Simulation summary

We ran CHGNet 0.3.0 (machine-learned potential) on Sr6AsN (space group C2/m) (-3% uniaxial strain along [100]) and found that its lowest Γ-point phonon frequency excluding acoustic modes (imaginary reported as negative) is 31.86 cm-1.

We ran PBEsol on InAlTe$_2$ (space group I4/mcm, No. 140) and found that its lowest Γ-point phonon frequency excluding acoustic modes (imaginary reported as negative) is -30.43 cm-1.

We ran PBEsol on LaMnSbO$_6$ (space group P312, No. 149) ((10$\bar{1}$0) in-plane biaxial strain of -1%) and found that its lowest Γ-point phonon frequency excluding acoustic modes (imaginary reported as negative) is 120.8 cm-1.

We ran rVV10 on Zr$_4$P$_2$Se$_3$S (space group Pm, No. 6) (under uniaxial strain of -2.25% in the [100] direction) and found that its lowest Γ-point phonon frequency excluding acoustic modes (imaginary reported as negative) is 85.73 cm-1.

When CuScCl4 (space group I-4) is calculated with r²SCAN, the lowest Γ-point phonon frequency excluding acoustic modes (imaginary reported as negative) is 59.85 cm-1, the ε$_∞$ (isotropic average) is 3.411, the mean long-wavelength refractive index is 1.847 and the refractive index difference n$_e$ − n$_o$ is 0.117.

We ran MACE-MPA-0 (machine-learned potential) on Ca$_4$Sn$_2$SeS$_7$ (space group Pm, No. 6) and found that its lowest Γ-point phonon frequency excluding acoustic modes (imaginary reported as negative) is 57.89 cm-1.